DFT results

| crystal | symmetry | system | experiment | theory | remark | result |
|---|---|---|---|---|---|---|
| L12 Ni3Pd | - | - | - | SevenNet-0 (machine-learned potential) | - | isotropic aggregate V_P 5.121 km s⁻¹; polycrystalline shear wave velocity 2.386 km s⁻¹; θ_D^el 348.8 K |
| HfTi2Rh | P4/mmm | - | - | r²SCAN | - | ε_2 at 0.5 eV excluding the intraband (Drude) term 79; ε_2 at 0.75 eV excluding the intraband (Drude) term 58; ε_2 at 1 eV excluding the intraband (Drude) term 39; ε_2 at 1.25 eV excluding the intraband (Drude) term 36; ε_2 at 1.5 eV excluding the intraband (Drude) term 32; ε_2 at 2 eV excluding the intraband (Drude) term 22 |
| TlHgO | C2/m | at 300 K | - | r2SCAN+rVV10 | - | phonon frequency at which cumulative κ_lat reaches 50% of the total 31 1/cm; phonon frequency at which cumulative κ_lat reaches 90% of the total 86 1/cm |
| potassium beryllium scandium telluride KBeScTe3 | Cmcm, no. 63 | - | - | r2SCAN+rVV10 | - | convex hull distance ΔE_hull 23 meV per atom; E_coh 3.88 eV atom⁻¹; mass density 4.50 g/cc; E_form (SOC) -1.111 eV atom⁻¹ |
| platinum arsenide PtAs2 | Pa-3, no. 205 | - | - | r²SCAN | - | C11 332 GPa; C12 62.8 GPa; C44 80.8 GPa |
| B1 Cs1 Fe1 H1 O9 P2 | P21/c, no. 14 | - | - | r2SCAN+U | - | electric field gradient V_zz at H 4.37 ×10²¹ V/m²; asymmetry parameter η of the H EFG tensor 0.07; magnitude of the H quadrupole coupling constant 0.302 MHz; highest nuclear quadrupole resonance frequency of hydrogen 0.232 MHz; electric field gradient V_zz at B -0.20 ×10²¹ V/m²; asymmetry parameter η of the B EFG tensor 0.50 |
| strontium copper bismuth phosphide SrCu4BiP2 | P4/mmm, no. 123 | - | - | r²SCAN | - | shear modulus 33.7 GPa; Young's modulus 87.1 GPa; Poisson's ratio 0.29; mass density 6.89 g/cc; bulk modulus B 69.6 GPa; universal anisotropic index 0.88 |
| sodium platinum oxide Na2PtO2 | Immm, no. 71 | absolute temperature 300 K | - | r²SCAN | - | a-axis lattice thermal conductivity of a single 100 nm grain 30 W/m-K; b-axis lattice thermal conductivity of a single 100 nm grain 7.5 W/m-K; κ_L along c in a single 100 nm grain 4.2 W/m-K |
| B2 Ba1 S6 Te2 | P-1, no. 2 | - | - | r2SCAN+rVV10 | - | average volume of barium atoms by Bader partitioning 27.4 Å³; average volume of boron atoms by Bader partitioning 4.8 Å³; average volume of tellurium atoms by Bader partitioning 33.4 Å³; average volume of sulfur atoms by Bader partitioning 31.6 Å³ |
| Si | - | - | shear modulus = 65.97 GPa (298 K), Young's modulus = 179 GPa (diamond cubic, 298 K), Poisson's ratio = 0.22 (polycrystal, polysilicon), C11 = 165.78 GPa (single crystal, 298 K), C12 = 64 GPa (single crystal, 300 K), C13 = 63.9 GPa (single crystal, literature standard; sample axes, axes 1 and 2 not cube axes) | r2SCAN0 | - | G_iso 72.5 GPa; Young's modulus of a randomly oriented polycrystal 176 GPa; effective isotropic Poisson ratio 0.215; elastic stiffness constant C11 178 GPa; elastic stiffness constant C12 65.4 GPa; elastic stiffness constant C13 65.4 GPa |
| lanthanum titanium nitride La3Ti2N6 | I4/mmm, no. 139 | - | - | r²SCAN | - | B_0 163 GPa |
| monoclinic Ga2O3 | - | phosphorus at the gallium position (PGa), crystallographic site 4i, (x, y, z) = (0.09, 0, 0.29) | - | r2SCAN with HSE06 band edges | further charges may be stable | trap level E_t − E_v (+/2+) 4.06 eV; trap depth E_c − E_t (+/2+) 0.12 eV; trap depth E_c − E_t (0/+) 0.03 eV |
| Cs3PmHo2S6 | C2/m | - | - | r2SCAN+rVV10 | - | formation energy from the elements -2.16 eV atom⁻¹ |
| TaCuZn2 intermetallic | - | (110)-cut slab, roughly 8 Å in thickness, outermost Cu sites occupied by Co | - | r²SCAN | - | calculated band gap E_g 0.00 eV |
| CaW2Al4 intermetallic | I4/mmm, no. 139 | - | - | r²SCAN | - | reflectivity for light of wavelength 450 nm 43 %; reflectivity for light of wavelength 550 nm 45 %; reflectivity for light of wavelength 633 nm 46 %; reflectivity for light of wavelength 650 nm 46 % |
| LaPtAuCd2 intermetallic | P4/nmm, no. 129 | - | - | PET-MAD-S 1.6 (machine-learned potential) | - | volume 22.7 Å³ per atom |